Calculated properties

According to HSE06, MgZnPb2As4 [I-4] (+2.4% uniaxial strain along [100]) has an average volume per atom of 28.2 A^3/atom.